crystal, space group, system, method, result
InAuRa2O4, No. 123, -, r2SCAN shifted to the HSE06 gap, refractive index at long wavelengths 2.08; electronic permittivity 4.34; refractive index at 589 nm 2.15; birefringence at long wavelengths 0.119; birefringence at 589 nm 0.139; Abbe number 21
AgSnO(AsO4), C2/c, "interstitial H, in equilibrium with the phases into which the crystal would decompose", r2SCAN with HSE06 band edges, formation energy with Fermi level at valence band top (charge +1) -0.66 eV; formation energy with Fermi level at valence band top (charge 0) 1.59 eV